Calculated properties

Zr2TaC2N (P-3m1) was studied in PET-OMAD-S (machine-learned potential), where its unit cell volume (Z = 1) equals 70.55 Å³.